DFT (r2SCAN) predicts that AsTe [Fm-3m] has a cell volume (8 atoms) of 205.5 Å³ and a volume per atom of 25.69 Å³.
DFT (r2SCAN) gives LuAuBi [Pnma] a cell volume of 299.6 Å³, a number of atoms in the cell of 12 and a volume per atom of 24.97 Å³.
N12 predicts that Sr$_{6}$AlFeO$_{2}$ [Fm-3m] has a cell volume of 1049 Å³ and a number of formula units Z of 4.
DFT (PBE) predicts that Mn$_{3}$Cu$_{3}$Sn$_{2}$ [P-6m2] has a cell volume of 117.4 Å³ and a number of atoms in the cell of 8.
SOGGA predicts that Mn$_{3}$Co$_{4}$Sn [P4/mmm] has a cell volume (8 atoms) of 95.33 Å³.
DFT (PBEsol) gives AuZnGa [F-43m] a cell volume of 218.1 Å³ and a number of atoms in the cell of 12.
DFT (r2SCAN) gives CsLi$_{2}$(SH)$_{3}$ [P2$_{1}$/m] a cell volume (Z = 2) of 353.0 Å³.
EAM (force field) gives Pt$_{2}$Al$_{3}$ [P-3m1] a cell volume of 82.02 Å³ and a number of atoms in the cell of 5.
rev-vdW-DF2 predicts that Ag2In3 [P-3m1] has a cell volume (5 atoms) of 119.1 Å³.
DFT (PBEsol) gives BiInSb$_{2}$Te$_{6}$ [Imm2] a cell volume (20 atoms) of 623.9 Å³.
DFT (r2SCAN) predicts that Pt$_{4}$SnSb$_{3}$ [P6$_{3}$/mmc] has a cell volume (Z = 2) of 331.8 Å³ and a volume per atom of 20.74 Å³.
DFT (PBE) gives ilmenite NaSbO$_{3}$ [R-3] a cell volume (hexagonal axes) of 408.4 Å³ and a number of formula units Z of 6.